Calculated properties

[rVV10] Ba2SnI6 (space group C2/m), on the lattice of Sr2SnI6: min. optical phonon freq. at Γ (imag. as negative) = 26.47 1/cm
[PBEsol] La₂Ge₂Se (space group No. 166), in the La₂Ge₂Te lattice: min. optical phonon freq. at Γ (imag. as negative) = 76.74 1/cm
[MACE-MPA-0 (machine-learned potential)] Pd5Al (space group Pmmn): min. optical phonon freq. at Γ (imag. as negative) = 40.66 1/cm
[r²SCAN] BaAg2Pb2 (space group I4/mmm): min. optical phonon freq. at Γ (imag. as negative) = -25.23 1/cm
[HSEsol] LiCu₃ (space group No. 221): min. optical phonon freq. at Γ (imag. as negative) = 168.0 1/cm
[r²SCAN] NbOsAs (space group No. 216): min. optical phonon freq. at Γ (imag. as negative) = 197.9 1/cm, mean phonon thermal conductivity κph at a temperature of 300 K = 29.88 W/(m K), average κL at 300 K (isotopically pure) = 30.30 W/(m K)
[r²SCAN] PdAl₂ (space group No. 225), +3.6% biaxial strain in (001), no Poisson relaxation: min. optical phonon freq. at Γ (imag. as negative) = 205.3 1/cm
[MACE-MPA-0 (machine-learned potential)] YCo₂Ge₂ (space group No. 139), under biaxial strain of +1.5% in the (001) plane: min. optical phonon freq. at Γ (imag. as negative) = 101.3 1/cm
[r²SCAN] MgCu₂SnTe₃Se (space group No. 8): min. optical phonon freq. at Γ (imag. as negative) = 50.73 1/cm
[AM05] HfZrTiSiS₈ (space group No. 82): min. optical phonon freq. at Γ (imag. as negative) = 57.91 1/cm
[r²SCAN] Pt₂CoAl (space group No. 123): min. optical phonon freq. at Γ (imag. as negative) = 91.88 1/cm
[PBEsol] Mg₂Zn₃STe₄ (space group No. 160): min. optical phonon freq. at Γ (imag. as negative) = 28.77 1/cm
[SOGGA] ZrTiSi₂Se₂ (space group No. 99): min. optical phonon freq. at Γ (imag. as negative) = 129.5 1/cm
[PBEsol] GaAl3N4 (space group P-4m2), +2% biaxial strain in the (100) plane: min. optical phonon freq. at Γ (imag. as negative) = 178.0 1/cm, mean phonon thermal conductivity κph at a temperature of 300 K = 95.67 W/(m K), 300 K lattice thermal conductivity (LTC) transverse to the c axis = 114.8 W/(m K), phonon thermal conductivity along the c-axis at 300 K = 57.52 W/(m K), average κL at 300 K (isotopically pure) = 98.62 W/(m K)
[r²SCAN] Al₇P₅Sb₂ (space group No. 160): min. optical phonon freq. at Γ (imag. as negative) = 39.12 1/cm, mean phonon thermal conductivity κph at a temperature of 300 K = 32.84 W/(m K), 300 K lattice thermal conductivity (LTC) transverse to the c axis = 42.16 W/(m K), phonon thermal conductivity along the c-axis at 300 K = 14.22 W/(m K), average κL at 300 K (isotopically pure) = 33.22 W/(m K)
[rVV10] GeAsSe (space group No. 52), uniaxially strained by +0.75% along [010]: min. optical phonon freq. at Γ (imag. as negative) = 24.15 1/cm